First-principles data

Compound, Space group, System, Method, Lattice thermal conductivity κL of an individual 100 nm crystallite along the a axis [W/mK], Grain-interior phonon thermal conductivity parallel to b at 100 nm grain size [W/mK], c-axis lattice thermal conductivity of a single 100 nm grain [W/mK]
double perovskite Sr2InNbO6, "P21/c, #14", at a temperature of 600 K, DFT (r2SCAN), 1.9, 1.8, 1.9
CuSO4, "C2/c, #15", at a temperature of 600 K, DFT (r2SCAN), 3.0, 1.1, 2.2
SrPtIrO6, "P312, #149", at a temperature of 600 K, DFT (r2SCAN), 4.1, 4.1, 1.4
MgCd2S3, "Imm2, #44", at a temperature of 300 K, DFT (r2SCAN), 5.7, 3.0, 3.3